Formula  Symmetry  Method  Remark  Volume of the conventional unit cell [Å³]  Number of formula units Z  Volume per atom [Å³]
MgGa2GeN4  Amm2  PBEsol  doubtful: it relaxed to a cell whose proportions differ from the given one's by over 8%  186.6  2  11.66